Calculated properties

Formula  Symmetry  Case  Functional  Remark  Result
Ge2 Se1 Y3  No. 71  -  r2SCAN  -  mean Bader charge (Y) 1.72 e; mean Bader charge (Ge) -1.85 e; mean Bader charge (Se) -1.48 e
FrK2CoO2  I4/mmm  -  r2SCAN  -  electron mass (in the ab plane) 0.40 m_e; electron mass (along c) 38 m_e
Sb4Se3S3  P21/m  Se vacancy, site 2e at 0.82 0.25 0.71  HSE06  further charges may be stable  transition level above valence band (+2/0) 1.11 eV; transition level below conduction band (+2/0) 0.45 eV
2H-zinc(II) selenide  -  Vac<sub>Zn</sub> defect, Δμ at the growth limit of lowest defect ΔH<sub>f</sub>  r2SCAN with HSE06 band edges  further charges may be stable  formation energy with Fermi level in mid gap 0.92 eV
RaPbTeO6  P312  (11-20) surface, 8.3 Å film  HSE06  -  surface ionization energy 7.93 eV
Al2 Mn1 Si1  No. 194  -  r2SCAN  The state that began with all its spins parallel has lost its moments, and lies 12 meV per spin above this order in r2SCAN, which is far less than parallel spins do in the model. So its spins don't follow the model, and none of these values can be relied on  magnon bandwidth 300 meV; slowest magnon speed 37 km/s
P2/c Lu<sub>2</sub>WO<sub>6</sub>(001) deposited on Pnma YFeO<sub>3</sub>(100)  -  -  r2SCAN+rVV10 with HSE06 band edges  -  valence offset (film less substrate) -0.59 eV; conduction offset (film less substrate) 0.52 eV
Ca1 S1 Sb2 Sr3  No. 71  -  r2SCAN+rVV10 shifted to the HSE06 gap  -  refractive index at long wavelengths 2.79; electronic permittivity 7.81; refractive index at 589 nm 3.54; birefringence at long wavelengths 0.155; birefringence at 589 nm 0.412; onset of direct absorption at 1 per μm 1.75 eV
Ge1 Li8 O6  No. 185  at a temperature of 300 K  r2SCAN  -  frequency below which heat is carried (50%) 77 cm-1; frequency below which heat is carried (90%) 140 cm-1
amorphous Si87Mg13 oxynitride with 43% N  -  -  r2SCAN+rVV10  a learned potential made the glass; this method failed its lab check; its conductivities tend to be low  Allen-Feldman thermal conductivity at 300 K 1.12 W/(m K); thermal diffusivity at 300 K 0.565 mm²/s
CaYCuHgO4  P2/m  Ni on Cu's site  the study of a defect (r2SCAN, against HSE06's band edges)  -  defect's formation energy in mid-gap, under the growth that favours it 1.09 eV
Mn3 Zn22  No. 12  -  r2SCAN  -  resistivity times mean free path along worst axis 33.8 ×10⁻¹⁶ Ω m²; spin polarisation of current 15 %
N2 Sr2 Zn1  No. 139  -  r2SCAN  -  electronic permittivity 5.61; ionic permittivity 9.77; refractive index 2.37; birefringence 0.448; reflectance below the gap 0.165; electronic polarisability 13.7 Å³ per formula unit
As2 Pt1 Si2  No. 14  -  r2SCAN  -  bulk modulus 121 GPa
Ga1 Sn1 Ti6  No. 25  -  PET-OMAD-S (machine-learned potential)  -  energy of formation -0.33 eV/atom
Ru1 Sb1 Y1  No. 62  -  r2SCAN  -  reflectance (450 nm) 43 %; reflectance (550 nm) 44 %; reflectance (633 nm) 44 %; reflectance (650 nm) 44 %